Q: What does GGA-PBE give for Eu2AuAs in R-3m?
A: The magnetic moment per formula unit is 13.91 μB.

Task: estimate the HSEsol result for PbCu12Cd6Ge5Te24 in C2.
Answer: magnetic moment per formula unit 0.00 μB

Task: estimate the r2SCAN meta-GGA result for Sc3Si5 in P-62m.
Answer: magnetic moment per formula unit 0.00 μB

Q: What does r²SCAN+rVV10 give for β-NiZn in Pm-3m (remark: the magnetic order is undecided)?
A: The magnetic moment per formula unit is 0.19 μB.

Q: What does r2SCAN meta-GGA give for MgRu8Zn in P2/m?
A: The magnetic moment per formula unit is 0.00 μB.

Q: What does r2SCAN meta-GGA give for TaCrC in Cm?
A: The magnetic moment per formula unit is 0.00 μB.

Task: estimate the GGA-PBEsol result for Fe3GaSi2 in P6/mmm.
Answer: magnetic moment per formula unit 0.00 μB

Task: estimate the r2SCAN meta-GGA result for Ti4InN2 in Cmcm.
Answer: magnetic moment per formula unit 0.00 μB

Task: estimate the r2SCAN meta-GGA result for Ba4Ag3In in Pmm2.
Answer: magnetic moment per formula unit 0.00 μB

Q: What does r²SCAN+rVV10 give for RuSbP in Pmn21?
A: The magnetic moment per formula unit is 0.00 μB.

Task: estimate the r²SCAN+rVV10 result for BaSrFe2O5 in I222.
Answer: magnetic moment per formula unit 0.00 μB

Task: estimate the r2SCAN meta-GGA result for CaPd4Sn2 in P42/mnm.
Answer: magnetic moment per formula unit 0.00 μB

Q: What does r2SCAN meta-GGA give for Y2AgSe in P63/mmc (remark: the magnetic order is undecided)?
A: The magnetic moment per formula unit is 0.00 μB.

Task: estimate the r2SCAN meta-GGA result for Sr3TiO5 in Pmmn.
Answer: magnetic moment per formula unit 0.00 μB

Task: estimate the r²SCAN+rVV10 result for paratellurite (TeO2).
Answer: magnetic moment per formula unit 0.00 μB

Q: What does PBEsol+SOC give for Ti3Ga2 in R-3m (remark: another spin order may be lower)?
A: The magnetic moment per formula unit is 1.05 μB.

Task: estimate the BLYP result for MnTe in R-3m.
Answer: magnetic moment per formula unit 0.00 μB

Task: estimate the r2SCAN meta-GGA result for Ca2Ga3Si3O12F in P21/m.
Answer: magnetic moment per formula unit 0.00 μB

Task: estimate the r²SCAN+U result for FeAsO4 in P3121.
Answer: magnetic moment per formula unit 0.00 μB

Task: estimate the r²SCAN+rVV10 result for Mg4In14Sb17 in P3m1.
Answer: magnetic moment per formula unit 0.00 μB

Q: What does HSE06+D3 give for YCo3B2 in P6/mmm (remark: in its own antiferromagnetic order)?
A: The magnetic moment per formula unit is 0.00 μB.

Task: estimate the r²SCAN+rVV10 result for Mg2Si2As3P in C2.
Answer: magnetic moment per formula unit 0.00 μB

Q: What does r2SCAN meta-GGA give for YNp3Sb4 in Pm-3m (remark: another spin order may be lower)?
A: The magnetic moment per formula unit is 11.93 μB.

Task: estimate the optB86b-vdW result for CsGdCdSe3 in Cmcm (remark: in its own antiferromagnetic order).
Answer: magnetic moment per formula unit 0.00 μB